First-principles data

crystal  symmetry  theory  result
Ga$_{4}$AlP$_{4}$Sb  Imm2, no. 44  DFT (PBEsol)  frequency of the lowest Γ-point optical mode (negative values denote imaginary frequencies) 59.39 cm⁻¹
Cs$_{2}$Cu$_{2}$P$_{6}$O$_{18}$·8H$_{2}$O  P$\bar{1}$, no. 2  r2SCAN meta-GGA  C11 57.1 GPa; C12 13.0 GPa; C13 18.6 GPa; C22 32.5 GPa; C23 17.6 GPa; C33 48.7 GPa